Computed values

According to r2SCAN meta-GGA, Y₄GeCBi in Cmcm has a CIE 1976 lightness of 70, a color coordinate a* of -2, a yellowness (b*) of 2 and a C* of 3.

At the r2SCAN+rVV10 level, YSbOSe₂ in P4/nmm shows a CIE 1976 lightness of 73, a color coordinate a* of 8, a yellowness (b*) of 6 and a C* of 10.

According to r2SCAN meta-GGA, Zn₇In in Fm3̄m has a CIE 1976 lightness of 94, a color coordinate a* of 6, a yellowness (b*) of 5 and a C* of 8.

According to r2SCAN meta-GGA, Ru₃AuAl₄ in Pmmm has a CIE 1976 lightness of 74, a color coordinate a* of -1, a yellowness (b*) of 0.00 and a C* of 1.